{"formula": "calcium palladium uranium selenide CaPdUSe3", "sg": "#11", "xc": "r2SCAN", "band centre from the Fermi level (filled shells, Se 4p) [eV]": -3.46}
{"formula": "silver tin arsenide AgSn5As4", "sg": "#139", "xc": "r2SCAN", "band centre from the Fermi level (filled shells, As 4s) [eV]": -10.81, "electrons per atom (filled shells, As 4p)": 3.6, "band centre from the Fermi level (filled shells, As 4p) [eV]": -3.25}